DFT results

With r2SCAN, we obtain for wurtzite-stannite Cu2CdSiSe4 (remark: signs depend on the cell's orientation) an EO coefficient r33 of 2.33 pm/V, an EO coefficient r23 of -1.37 pm/V, an EO coefficient r42 of -1.08 pm/V, an EO coefficient r13 of -1.05 pm/V and an EO coefficient r51 of -1.02 pm/V.
Calculations on triclinic ZnInGaTeSe3 (space group #1) with r2SCAN and r2SCAN+rVV10 (remark: signs depend on the cell's orientation) yield an EO coefficient r52 of 4.23 pm/V, an EO coefficient r41 of 4.17 pm/V, an EO coefficient r63 of 3.81 pm/V, an EO coefficient r22 of 0.86 pm/V, an EO coefficient r43 of 0.81 pm/V and an EO coefficient r23 of 0.49 pm/V.
With r2SCAN, we obtain for Dy3GaO6 (space group Cmc21) (remark: signs depend on the cell's orientation) an EO coefficient r33 of 1.92 pm/V, an EO coefficient r23 of -1.02 pm/V, an EO coefficient r51 of -0.95 pm/V, an EO coefficient r13 of -0.76 pm/V and an EO coefficient r42 of -0.66 pm/V.
With r2SCAN and r2SCAN+rVV10, we obtain for monoclinic InAl2As3 (space group #9) (remark: signs depend on the cell's orientation) an EO coefficient r33 of -2.00 pm/V, an EO coefficient r21 of -1.42 pm/V, an EO coefficient r62 of -1.36 pm/V, an EO coefficient r11 of 1.28 pm/V, an EO coefficient r23 of 0.97 pm/V and an EO coefficient r42 of 0.96 pm/V.
Calculations on orthorhombic Al8SiO14 (space group #26) with r2SCAN (remark: signs depend on the cell's orientation) yield an EO coefficient r51 of -0.15 pm/V, an EO coefficient r23 of -0.09 pm/V, an EO coefficient r42 of 0.09 pm/V and an EO coefficient r13 of -0.06 pm/V.
Calculations on cristobalite-type BPO4 (space group #82) with r2SCAN (remark: signs depend on the cell's orientation) yield an EO coefficient r63 of -0.61 pm/V, an EO coefficient r41 of -0.61 pm/V, an EO coefficient r13 of -0.39 pm/V and an EO coefficient r51 of -0.28 pm/V.
Calculations on Li2SeO4·H2O (space group P21) with r2SCAN (remark: signs depend on the cell's orientation) yield an EO coefficient r22 of -1.08 pm/V, an EO coefficient r32 of -0.76 pm/V, an EO coefficient r52 of -0.73 pm/V, an EO coefficient r12 of 0.34 pm/V, an EO coefficient r41 of -0.27 pm/V and an EO coefficient r43 of -0.07 pm/V.
With r2SCAN, we obtain for monoclinic Cu2CdSiSe3S (space group #8) (remark: signs depend on the cell's orientation) an EO coefficient r42 of -2.75 pm/V, an EO coefficient r23 of -2.31 pm/V, an EO coefficient r51 of 1.74 pm/V, an EO coefficient r13 of 1.38 pm/V, an EO coefficient r33 of -0.56 pm/V and an EO coefficient r31 of 0.17 pm/V.
With r2SCAN and r2SCAN+rVV10, we obtain for chalcopyrite CdSnP2 (space group I-42d) (remark: signs depend on the cell's orientation) an EO coefficient r63 of -4.10 pm/V and an EO coefficient r41 of -3.97 pm/V.
Calculations on triclinic BiAs2S4 (space group #1) with r2SCAN and r2SCAN+rVV10 (remark: signs depend on the cell's orientation) yield an EO coefficient r31 of -1.25 pm/V, an EO coefficient r41 of -1.15 pm/V, an EO coefficient r52 of 1.15 pm/V, an EO coefficient r12 of -1.12 pm/V, an EO coefficient r62 of 1.09 pm/V and an EO coefficient r63 of 0.29 pm/V.
With r2SCAN, we obtain for orthorhombic Cs2LiAsO4 (space group #36) (remark: signs depend on the cell's orientation) an EO coefficient r33 of 2.47 pm/V, an EO coefficient r13 of -2.41 pm/V, an EO coefficient r51 of -2.28 pm/V, an EO coefficient r42 of 0.58 pm/V and an EO coefficient r23 of 0.32 pm/V.
Calculations on tetragonal CdBe4Te5 (space group #119) with r2SCAN and r2SCAN+rVV10 (remark: signs depend on the cell's orientation) yield an EO coefficient r51 of 1.33 pm/V and an EO coefficient r13 of 0.53 pm/V.